- Ag2SbTeSe4 (C2/c, no. 15): DFT-r2SCAN ΔE_hull 62 meV atom⁻¹, cohesive energy per atom 2.68 eV atom⁻¹, D(EF) 0.36 per eV per atom, bare linear specific-heat coefficient γb 6.80 mJ/(mol K²), crystallographic density Dx 6.68 g/cm³, formation enthalpy with spin-orbit coupling -0.088 eV atom⁻¹
- SrHf4(PO4)6 (R-3, no. 148): DFT-r2SCAN vibrational entropy at 50 K 63 J/(mol K), vibrational entropy at 100 K 186 J/(mol K), vibrational entropy at 200 K 430 J/(mol K), vibrational entropy at 298 K 637 J/(mol K), vibrational entropy at 600 K 1106 J/(mol K), vibrational entropy at 1000 K 1508 J/(mol K)
- YAu3 (Fm-3m, no. 225): DFT-r2SCAN ΔE_hull 55 meV atom⁻¹, cohesive energy per atom 4.30 eV atom⁻¹, D(EF) 0.45 per eV per atom, bare linear specific-heat coefficient γb 4.20 mJ/(mol K²), crystallographic density Dx 14.07 g/cm³, formation enthalpy with spin-orbit coupling -0.701 eV atom⁻¹
- GeTeSe (P21/m): r²SCAN+rVV10 heat capacity Cv at 50 K 34.8 J/(mol K), heat capacity Cv at 100 K 57.9 J/(mol K), heat capacity Cv at 200 K 69.6 J/(mol K), heat capacity Cv at 298 K 72.3 J/(mol K), heat capacity Cv at 600 K 74.1 J/(mol K), heat capacity Cv at 1000 K 74.7 J/(mol K)
- CoNi4Ag3 (Cmm2, no. 35), in the CoNi4Cu3 lattice: PBEsol+DMFT electronic specific heat coefficient 92.72 mJ/(mol K²)
- Li3SmSb2 (P-3m1, no. 164): DFT-r2SCAN vibrational entropy at 50 K 22.8 J/(mol K), vibrational entropy at 100 K 67.8 J/(mol K), vibrational entropy at 200 K 140.4 J/(mol K), vibrational entropy at 298 K 192.0 J/(mol K), vibrational entropy at 600 K 291.6 J/(mol K), vibrational entropy at 1000 K 366.6 J/(mol K)
- SrRu2GeP (I4mm, no. 107): PBEsol+DMFT electronic specific heat coefficient 5.685 mJ/(mol K²)
- CoCu5 (P2/m, no. 10), in the AlCu5 lattice: PBEsol+DMFT electronic specific heat coefficient 72.48 mJ/(mol K²)
- VNi3Se4 (P-42m, no. 111), (001) biaxial strain, ε = +2%: PBEsol+DMFT electronic specific heat coefficient 43.912 mJ/(mol K²)
- Cu2Cd Laves phase (P63/mmc, no. 194): DFT-r2SCAN vibrational entropy at 50 K 14.4 J/(mol K), vibrational entropy at 100 K 44.1 J/(mol K), vibrational entropy at 200 K 87.6 J/(mol K), vibrational entropy at 298 K 115.5 J/(mol K), vibrational entropy at 600 K 166.8 J/(mol K), vibrational entropy at 1000 K 204.9 J/(mol K)
- Sr5InGa5 (P-6m2, no. 187): DFT-r2SCAN ΔE_hull 49 meV atom⁻¹, cohesive energy per atom 2.82 eV atom⁻¹, D(EF) 0.59 per eV per atom, bare linear specific-heat coefficient γb 15.3 mJ/(mol K²), crystallographic density Dx 4.86 g/cm³
- Y2Ru3Ga4 (Fmmm, no. 69): DFT-r2SCAN ΔE_hull 114 meV atom⁻¹, cohesive energy per atom 4.74 eV atom⁻¹, D(EF) 0.56 per eV per atom, bare linear specific-heat coefficient γb 11.88 mJ/(mol K²), crystallographic density Dx 7.81 g/cm³